Calculated properties

| Compound | Symmetry | Method | Result |
|---|---|---|---|
| Sc6Ge2Se3S | C2/m | r²SCAN | unit cell volume (24 atoms) 486.0 Å³ |
| MgCd2Hg2Se5 | C2 | PET-MAD-S 1.6 (machine-learned potential) | cell volume 1147 Å³; number of formula units Z 4 |
| In5P2Sb3 | Imm2 | PBEsol | unit-cell volume 611.6 Å³; number of formula units Z 2 |
| PtSn2 | I4/mcm | r²SCAN+rVV10 | unit cell volume (12 atoms) 249.8 Å³ |